DFT results

| compound | space group | theory | result |
|---|---|---|---|
| Mg2ZnO3 | P3m1 | PET-OMat-S (machine-learned potential) | volume of the unit cell 147.3 Å³; number of formula units Z 2; volume per atom 12.28 Å³ |
| Sc4Ni3In | R-3m | r²SCAN+rVV10 | volume of the unit cell (hexagonal axes) 410.2 Å³; number of atoms in the cell 24 |
| UV2O6 | P-31m | PBEsol | cell volume (9 atoms) 101.1 Å³ |
| Ba4LaO5 | I4 | r²SCAN | cell volume 405.8 Å³; number of formula units Z 2; volume per atom 20.29 Å³ |